Simulation summary

At the r²SCAN level, Rb2PdF6 (space group Fm-3m) shows a shortest Pd–F bond length of 1.92 Å and a shortest Rb–F bond length of 3.03 Å.

According to r2SCAN+rVV10, Ti2N(110) on a Pd5B2(100) substrate has an interfacial work of separation of 4.74 J/m^2, a shortest distance across the interface of 2.49 Å and a Φ(Ti2N) − Φ(Pd5B2) of -0.739 eV.